First-principles data

As measured, TiO2 (C2/m) has a band gap of 3.0 eV (TiO2 (B), n-type). TiO$_{2}$(B) was studied in r2SCAN, where its calculated bandgap energy equals 3.19 eV.
Within HSE06, CuZnPdF$_{6}$ (P$\bar{3}$1c, trigonal) is found to have a calculated bandgap energy of 3.22 eV.
AgHg5Cu (Imm2) (on the lattice of AgAu5Cu) was studied in HISS, where its calculated bandgap energy equals 0.00 eV.
Within r2SCAN, SrCu$_{2}$SiAs (I4mm, tetragonal) (on the lattice of SrPd2SiAs) is found to have a calculated bandgap energy of 0.00 eV.
Within GW (G₀W₀@r²SCAN), a 2D sheet of LiH$_{2}$N (C2/c, monoclinic) (1 layer) (remark: doubtful) is found to have a calculated bandgap energy of 6.40 eV.
Within HSE06, Mg$_{6}$Ga$_{5}$N (R$\bar{3}$c, rhombohedral) is found to have a calculated bandgap energy of 0.00 eV.
Within r2SCAN, Sc$_{2}$HfSe$_{4}$ (Cmmm, orthorhombic) (on the lattice of Sc2HfS4) is found to have a calculated bandgap energy of 0.00 eV.
Within r²SCAN+U, Li3V(HPO4)(PO4)(OH) (C2/m) is found to have a calculated bandgap energy of 1.78 eV.